TaFe₃O₆ (P1) by r²SCAN+U -> site magnetic moment (max.) 3.88 Bohr magnetons, magnetization 0.32 T, lowest energy among non-FM spin configurations, referenced to FM -72 meV per magnetic atom
PbVO3 (P4/nmm) by r2SCAN meta-GGA -> site magnetic moment (max.) 0.68 Bohr magnetons, magnetization 0.00 T, lowest energy among non-FM spin configurations, referenced to FM -3.4 meV per magnetic atom
PdEuSi (I4₁md) by r2SCAN meta-GGA -> site magnetic moment (max.) 6.73 Bohr magnetons, magnetization 0.00 T, abs(P(EF)) 0.0 %, lowest energy among non-FM spin configurations, referenced to FM -11 meV per magnetic atom
CaZnFe4O8 (R3m) by r2SCAN meta-GGA -> site magnetic moment (max.) 3.84 Bohr magnetons, magnetization 0.74 T, lowest energy among non-FM spin configurations, referenced to FM -194 meV per magnetic atom